Computed values

Compound; Space group; Functional; Total magnetic moment per atom [μB/atom]
Ti2Ga; P63/mmc; AM05; 0.00